Compound  Space group  System  Functional  Remark  Result
CaAg2F8  I422  at 300 K  r2SCAN  -  lattice thermal conductivity (kL) 1.5 W/m-K; lattice contribution to thermal conductivity in the isotopically pure limit 1.5 W/m-K; phonon thermal conductivity for a grain size of 100 nm 1.3 W/m-K; phonon thermal diffusivity Dph 0.62 mm²/s; constant-volume heat capacity 2.41 MJ/(m³ K); heat-capacity-weighted anharmonic linewidth-to-frequency ratio in percent 4.3
MoInSn  Fddd  -  r2SCAN  -  interband part of Im ε(ω) at a photon energy of 3 eV 17; interband part of Im ε(ω) at a photon energy of 5 eV 16
Ba3Zr2VO9  C2/m  evaluated at temperature T = 600 K  r²SCAN+U  -  frequency at which the normalised accumulated lattice thermal conductivity for 100 nm crystallites reaches 50% 108 cm-1; frequency at which the normalised accumulated lattice thermal conductivity for 100 nm crystallites reaches 90% 292 cm-1
La2Cd3Ga2  C2/m  -  BEEF-vdW  -  calculated energy gap 0.0 eV
Y6Si2Te3Se  C2/m  -  r²SCAN+rVV10  -  mean Y Bader volume 16.5 Å^3; mean Si Bader volume 35.0 Å^3; mean Te Bader volume 40.1 Å^3; mean Se Bader volume 32.8 Å^3
BaCo2(PO4)2  P-3  -  r²SCAN+U  -  elastic constant C15 -3.0 GPa
Sc5Mg2Pt2Ag  P4/mbm  -  r2SCAN  -  interband part of Im ε(ω) at a photon energy of 3 eV 8.0; interband part of Im ε(ω) at a photon energy of 5 eV 9.9
ZrP2O6F2  P-3m1  free holes  HSE06 with spin–orbit coupling  -  thermopower at 300 K for a doping level of 1e+18 cm⁻³ 646 μV K⁻¹; thermopower at 300 K for a doping level of 1e+19 cm⁻³ 448 μV K⁻¹; thermopower at 300 K for a doping level of 1e+20 cm⁻³ 253 μV K⁻¹; thermopower at 300 K for a doping level of 1e+21 cm⁻³ 75 μV K⁻¹
S2I2O11 (iodyl disulfate)  P21/c  Li interstitial  HSE06  further charges may be stable  (+1/0) level relative to the valence band maximum 3.41 eV; (+1/0) level's depth below the conduction band minimum 0.93 eV
GeTe3O8  Ia-3  -  r2SCAN  -  splitting between the lowest and next conduction bands at the conduction band minimum 0.19 eV; smallest energy separation to the next band among states near the valence band maximum 0.00 eV; mh* along the lightest direction 6.60 mₑ; effective hole mass mh* along the direction of largest mass 6.60 mₑ; magnitude of the exchange splitting of the valence band edge 0.00 eV; splitting between the top two valence bands at the VBM 0.05 eV
α-quartz silica  -  As diffusing interstitially, charge state +1  RPA+ on r²SCAN's orbitals  This record's closed shell isn't the defect's lowest state; In HSE06 the form with 2 unpaired electrons is 0.06 eV lower, and its own barrier is 0.20 eV; The lowest form's or the saddle's largest moves, in the smaller cell and then in HSE06, add up to over 0.8 Å, so HSE06's value is less sure; this method missed its lab check  barrier height for migration in the [0 0 1] direction 0.33 eV
CsRbK4P2(10-14) surface  R-3m  -  r2SCAN  -  surface formation energy 0.3 J/m²
Mg7Bi5  C2/m  -  r²SCAN+rVV10  -  PDOS(EF) of bismuth 6s orbitals per eV per atom of Bi 0.005; PDOS(EF) of bismuth 6p orbitals per eV per atom of Bi 0.28
MnRh2Al4  P4/mmm  -  r2SCAN  -  net spin moment 0.0 μB/atom
Nb2Co7  Fmmm  at 300 K  r2SCAN  -  100 × F_cubic/F_harmonic at classical thermal displacements 14; Γ_4ph as a percentage of Γ_total for heat-carrying phonons 9; coherences' conductivity κC as a percentage of total lattice thermal conductivity 2
P41212 TeO2(101) on I41/amd ZrSiO4(110)  -  -  r²SCAN+rVV10  -  work of separation 0.78 J/m²; shortest distance across the interface 2.09 Å; interface dipole Δ -0.79 eV